First-principles data

Formula  Symmetry  System  Theory  Result
zinc-blende Sn0.5Ge0.5  -  (001)-plane biaxial strain: -0.8%  r2SCAN meta-GGA  density 5.577 g/cm³; mean distance to the nearest neighbour 2.645 Å; shortest distance from Sn to its first shell of neighbours 2.645 Å; longest distance from Sn to its first shell of neighbours 2.645 Å; strain normal to the (001) plane 0.669 %
Ga1 N3 Sc1 Y1  P3m1  zinc-for-gallium substitution, 1/4 substitution  DFT-LDA  calculated widest gap near the Fermi level 0.743 eV; calculated gap between filled and empty levels 0.000 eV
Ba3 F1 H2 I3  P4/nmm  -  r2SCAN+rVV10  magnetic moment 0.00 μB/atom
monoclinic InSe  -  two-dimensional crystal, 3-layer stack  PET-OMat-S+D3(BJ) (machine-learned potential)  cleavage energy 0.52 J/m2